PBEsol+D3 predicts that In2AlN3 (P-3m1) (-0.8% biaxial strain in the (0001) plane) has a theoretical band gap of 1.2 eV.
hybrid DFT (HSE06) gives substitutional chlorine on the oxygen site in tetragonal SrTiO<sub>3</sub> (strontium titanate) (#99) (1b site (0.5, 0.5, 0.02)) (remark: By its imaginary polar vibration the perfect crystal would distort at 0 K, and these numbers are for the undistorted form) a (0/+) charge transition level above the VBM of 3.36 eV and a (0/+) charge transition level below the CBM of 0.00 eV.